First-principles data

Sn9C (R3m) was studied in SevenNet-l3i5 (machine-learned potential), where its unit cell volume (hexagonal axes) equals 949.9 Å³, its number of formula units Z equals 3 and its volume per atom equals 31.66 Å³.
Within PET-OMAD-S (machine-learned potential), MgCdS2 (Pmmn) is found to have a unit cell volume (8 atoms) of 149.0 Å³.
Within PET-OMAD-S (machine-learned potential), W3TaMo2B2P2 (Pm) is found to have a unit-cell volume (Z = 1) of 127.8 Å³.
Within PBEsol+SOC, Al3BN4 (P-43m) is found to have a cell volume V of 73.86 Å³ and a number of formula units Z of 1.